Calculated properties

Crystal & Space group & Theory & Lattice thermal conductivity at 300 K from the Slack model [W/m·K] \\
\hline
CaV$_3$O$_8$ & P2$_1$/m, No. 11 & Slack's formula on r2SCAN+U's elastic constants & 4.51 \\